r2SCAN run on Ta4Nb3Re in P4/mmm finished: spectral extent of optical hyperbolicity = 0.00 eV, average interband ε₂ between 800 and 2500 nm = 25
r2SCAN+rVV10 run on KNa2PuCl6 in R3 finished: convex hull distance ΔE_hull = 50 meV atom⁻¹, cohesive energy (E_coh) = 3.77 eV/atom, crystallographic density Dx = 3.21 g/cm3, ΔHf (incl. SOC) = -2.285 eV/atom
HSE06 with spin–orbit coupling run on AlGeTe3 in P-31m finished: intrinsic Seebeck coefficient at 900 K = -146 uV/K
r2SCAN run on NaYbSiO4 in Pnma, at 300 K finished: ω at 50% κph accumulation = 58 cm^-1, ω at 90% κph accumulation = 143 cm^-1
r2SCAN run on Ruddlesden-Popper Ba2ZrO4 finished: one-dimensional rms displacement of Ba atoms at 298 K = 0.087 angstrom, one-dimensional rms displacement of Zr atoms at 298 K = 0.061 angstrom, one-dimensional rms displacement of O atoms at 298 K = 0.109 angstrom
r2SCAN with spin–orbit coupling run on dehydroxylated pyrophyllite (Al2Si4O11), conduction electrons finished: Seebeck coefficient at 900 K and a carrier concentration of 1e+18 cm⁻³ = -550 uV/K, Seebeck coefficient at 900 K and a carrier concentration of 1e+19 cm⁻³ = -353 uV/K, Seebeck coefficient at 900 K and a carrier concentration of 1e+20 cm⁻³ = -169 uV/K
PBEsol run on WB4 in P63/mmc finished: C33 = 992.8 GPa, C44 = 185.2 GPa, polycrystalline Poisson's ratio ν (Hill average) = 0.204, longitudinal sound velocity vl (polycrystalline) = 8.143 km s⁻¹, transverse elastic wave velocity in the polycrystal = 4.965 km s⁻¹, Debye temperature ΘD from the average sound velocity = 810.1 K
PBEsol run on SrCu2Si2 in I4/mmm, (101) face finished: work function φ = 2.46 eV